Computed values

r²SCAN gives Al2Be3PbO7 [P6_3mc] a cell volume per atom of 9.0 A^3/atom.